U₂Tl₃RbTe₆ [C2/m, #12] by r2SCAN+rVV10 -> calculated least direct gap 0.62 eV, calculated band gap with spin-orbit coupling 0.28 eV